Simulation summary

Calculations on alpha-MoB2 (P6/mmm) with DFT (PBEsol) (remark: without LO-TO splitting) yield a maximum zone-center phonon frequency (no LO-TO splitting) of 867 1/cm.